Calculated properties

We ran r2SCAN shifted to the HSE06 gap on AgCu₄F₇ (Imm2, #44) and found that its index of refraction along a at a wavelength of 589 nm is 2.27, its nb(589 nm) is 1.38 and its refractive index along the c axis at 589 nm is 1.85.

When C₁₁H₁₄N₂O₄ (P2₁, #4) is calculated with r2SCAN+rVV10 shifted to the HSE06 gap, the index of refraction at 589 nm along a principal axis tilted 36° from a is 1.54, the n(589 nm) at 30° from c is 2.07 and the nb(589 nm) is 2.08.

We ran r2SCAN+U shifted to the HSE06 gap on Pr₃MoO₇ (P2₁2₁2₁, #19) and found that its index of refraction along a at a wavelength of 589 nm is 2.29, its nb(589 nm) is 2.29 and its refractive index along the c axis at 589 nm is 2.40.

When CeGdO₂I₂ (P4mm, #99) is calculated with r2SCAN+rVV10 shifted to the HSE06 gap, the no(589 nm) is 2.04 and the refractive index along the c axis at 589 nm is 1.96.

When C₇H₉NO (Pc, #7) is calculated with r2SCAN+rVV10 shifted to the HSE06 gap, the nb(589 nm) is 1.68, the index of refraction at 589 nm along a principal axis tilted 28° from a is 1.75 and the n(589 nm) at 50° from c is 1.98.

When Tl₂PdBr₃F (Amm2, #38) is calculated with r2SCAN+rVV10 shifted to the HSE06 gap, the index of refraction along a at a wavelength of 589 nm is 2.09, the nb(589 nm) is 2.43 and the refractive index along the c axis at 589 nm is 2.34.

When CuCo₂FeCr₈S₁₆ (R3m, #160) is calculated with r2SCAN shifted to the HSE06 gap, the no(589 nm) is 3.05 and the refractive index along the c axis at 589 nm is 3.47.

We ran r2SCAN+U shifted to the HSE06 gap on K₂FeCl₂F₂ (C2/m, #12) and found that its index of refraction at 589 nm along a principal axis tilted 15° from a is 1.59, its n(589 nm) at 16° from c is 1.63 and its nb(589 nm) is 1.65.

When LiAlP₂S₆ (C2/c, #15) is calculated with r2SCAN+rVV10 shifted to the HSE06 gap, the n(589 nm) at 39° from c is 2.30, the index of refraction at 589 nm along a principal axis tilted 43° from a is 2.39 and the nb(589 nm) is 2.52.

We ran r2SCAN+rVV10 shifted to the HSE06 gap on Na₂YCl₅ (Cmcm, #63) and found that its index of refraction along a at a wavelength of 589 nm is 1.60, its nb(589 nm) is 1.62 and its refractive index along the c axis at 589 nm is 1.64.

When Al₃H₇S (P3m1, #156) is calculated with r2SCAN+rVV10 shifted to the HSE06 gap, the no(589 nm) is 1.93 and the refractive index along the c axis at 589 nm is 1.80.

When Rb₃Y₃NpO₈ (R3̄m, #166) is calculated with r2SCAN shifted to the HSE06 gap, the no(589 nm) is 1.84 and the refractive index along the c axis at 589 nm is 1.74.

We ran r2SCAN shifted to the HSE06 gap on Na₃Pb₂NbS₆ (C2/m, #12) and found that its index of refraction along a at a wavelength of 589 nm is 1.88, its nb(589 nm) is 1.65 and its refractive index along c* at a wavelength of 589 nm is 2.94.

When C₁₀H₂₀Cl₂N₂O₂Si₂ (P2₁/c, #14) is calculated with r2SCAN+rVV10 shifted to the HSE06 gap, the n(589 nm) at 22° from c is 1.60, the nb(589 nm) is 1.70 and the index of refraction at 589 nm along a principal axis tilted 34° from a is 1.72.

When CmSbBr₆ (C2, #5) is calculated with r2SCAN+rVV10 shifted to the HSE06 gap, the refractive index along c* at a wavelength of 589 nm is 2.16, the index of refraction along a at a wavelength of 589 nm is 2.22 and the nb(589 nm) is 2.22.

When AgCuIn₂Te₄ (I4̄2m, #121) is calculated with r2SCAN+rVV10 shifted to the HSE06 gap, the no(589 nm) is 3.35 and the refractive index along the c axis at 589 nm is 3.87.